Simulation summary

OFR2 gives Cu3AsS4 (Pc) a density of states within about 0.4 eV of the Fermi level of 0.617 states/eV per atom.

r²SCAN+SOC gives Pd3Ge (I4/mcm) a density of states within about 0.4 eV of the Fermi level of 0.309 states/eV per atom.

PBEsol gives Fe3Pt2Pd (Imma) (AFM stacking of FM (110) layers) a density of states within about 0.4 eV of the Fermi level of 1.211 states/eV per atom, a largest spin moment on one atom of 2.847 μB and an energy relative to the ferromagnetic start of 70.32 meV per Fe atom.

r²SCAN predicts that ZrTi2MoGe8 (C222) has a density of states within about 0.4 eV of the Fermi level of 0.387 states/eV per atom and an energy of mixing from ZrTiGe4 and TiMoGe4 in the F222 structure of -4.875 meV/atom.

r²SCAN+SOC gives Mg4Au5Cu (P4/mmm) a density of states within about 0.4 eV of the Fermi level of 0.266 states/eV per atom.

vdW-DF2 predicts that neutral antisite titanium on the copper sublattice (12-fold site) in Ti3Cu4Si2 (P-62m) (cell size N_atoms = 27) has a density of states within about 0.4 eV of the Fermi level of 0.654 states/eV per atom.

r²SCAN predicts that Ti9Fe2Au16 (Imm2) (middle pair) has a density of states within about 0.4 eV of the Fermi level of 0.428 states/eV per atom.

r²SCAN gives TiMo3Si2C6 (P3m1) (uniaxial strain ∥ [0001]: -1.5%) a density of states within about 0.4 eV of the Fermi level of 0.422 states/eV per atom, an energy relative to the unstrained cell of 2.720 meV/atom and a uniaxial stress, positive in tension of -4.850 GPa.

PBEsol predicts that a neutral scandium vacancy defect in Sc2IrInO8 (Cmmm) (cell size N_atoms = 24) (remark: doubtful: the average over energy may be far from the value at the Fermi level itself, and can even change the other way) has a density of states within about 0.4 eV of the Fermi level of 0.461 states/eV per atom.

WC gives Y2Rh3Ge (R-3m) a density of states within about 0.4 eV of the Fermi level of 0.531 states/eV per atom.

N12 predicts that Ag2IrF6 (P-31m) has a density of states within about 0.4 eV of the Fermi level of 0.603 states/eV per atom, a spin polarisation near the Fermi level of -51.44 % and a largest spin moment on one atom of 0.644 μB.

v2-sregTM gives La2YMn4Sn4 (Immm) (remark: not the ground state) a density of states within about 0.4 eV of the Fermi level of 0.886 states/eV per atom, a spin polarisation near the Fermi level of -60.20 % and a largest spin moment on one atom of 3.731 μB.

LDA predicts that Co4Ga (I4/m) (no spin) has a density of states within about 0.4 eV of the Fermi level of 1.714 states/eV per atom.

HSE06 gives Li3Rh6Si2Ge (Immm) a density of states within about 0.4 eV of the Fermi level of 0.189 states/eV per atom, a shear modulus (Hill average) of 119.3 GPa, a Young's modulus (Hill average) of 300.4 GPa, a highest zone-centre vibration of the computed cell of 505.3 cm⁻¹, an energy of mixing from LiRh2Ge and LiRh2Si in the Fm-3m structure of 2.466 meV/atom and a Poisson's ratio (Hill average) of 0.259.

HSE06 gives a neutral germanium vacancy defect (site 2 of 2) in magnesium germanide (P31m) (cell size N_atoms = 27) a density of states within about 0.4 eV of the Fermi level of 0.224 states/eV per atom.

r²SCAN gives Sr4Pt2Pd (R-3m) a density of states within about 0.4 eV of the Fermi level of 0.306 states/eV per atom, a shear modulus (Hill average) of 20.40 GPa, a Young's modulus (Hill average) of 53.16 GPa, an elastic constant C11 of 71.19 GPa, an elastic constant C12 of 31.02 GPa and an elastic constant C13 of 34.00 GPa.

HSE06 gives Fe2Rh6AlGa3 (I4mm) a density of states within about 0.4 eV of the Fermi level of 0.279 states/eV per atom, a spin polarisation near the Fermi level of -30.28 %, a largest spin moment on one atom of 3.720 μB and an energy of mixing from FeRh3Al2 and FeRh3Ga2 in the P4/mmm structure of 0.191 meV/atom.

PBEsol predicts that LaAuInGa2 (Imm2) has a density of states within about 0.4 eV of the Fermi level of 0.309 states/eV per atom.

PBEsol gives Ba2Zn (C2/m) a density of states within about 0.4 eV of the Fermi level of 0.994 states/eV per atom.

optB88-vdW gives Y3Ag2Ga (P4/mmm) a density of states within about 0.4 eV of the Fermi level of 0.794 states/eV per atom.

LDA predicts that PtSe2O6F2 (P-3) (remark: doubtful: it relaxed to a cell whose proportions differ from the given one's by over 8%) has a density of states within about 0.4 eV of the Fermi level of 0.462 states/eV per atom.

PBEsol gives zirconium on the lanthanum site (site 2 of 3) in La5NS4 (C2/m) (1 of 15 replaced) a density of states within about 0.4 eV of the Fermi level of 0.464 states/eV per atom.

PBEsol gives a neutral Al vacancy in WMo2Al (Fm-3m) (32-atom cell) a density of states within about 0.4 eV of the Fermi level of 0.869 states/eV per atom.

HSE06 predicts that Tm2In (P63/mmc) has a density of states within about 0.4 eV of the Fermi level of 0.502 states/eV per atom, a spin polarisation near the Fermi level of -48.65 % and a largest spin moment on one atom of 1.980 μB.

LDA gives Nb2Co2GeSi (Pmc21) (remark: doubtful: the average over energy may be far from the value at the Fermi level itself, and can even change the other way) a density of states within about 0.4 eV of the Fermi level of 0.591 states/eV per atom.

LAK predicts that TaVIr10 (C2/m) has a density of states within about 0.4 eV of the Fermi level of 0.635 states/eV per atom.

LDA predicts that Ti2PtAl3 (P63/mmc) has a density of states within about 0.4 eV of the Fermi level of 0.981 states/eV per atom and a largest spin moment on one atom of 0.000 μB.

HSE06 gives Sc3RhGaAl2SnGe (Ima2) a density of states within about 0.4 eV of the Fermi level of 0.260 states/eV per atom.

r²SCAN+SOC gives a neutral tellurium vacancy defect (site 3 of 4) in AuSn3Te4 (R3m) (cell size N_atoms = 32) a density of states within about 0.4 eV of the Fermi level of 0.281 states/eV per atom.

PBEsol gives LaMnCoP2 (F222) a density of states within about 0.4 eV of the Fermi level of 0.703 states/eV per atom.

r²SCAN gives SrAu2Zn2 (I4/mmm) a density of states within about 0.4 eV of the Fermi level of 0.391 states/eV per atom.

rMS-RPBEl predicts that YZnPb (P63/mmc) has a density of states within about 0.4 eV of the Fermi level of 0.190 states/eV per atom.